First-principles data

* Ni2Al5 (space group R-3m): MACE-MPA-0 (machine-learned potential) (remark: without LO-TO splitting) highest Γ-point phonon frequency 304 1/cm
* monoclinic Cu₂SiSe₃ (space group Cc, monoclinic): r²SCAN volume 20.6 Å³/atom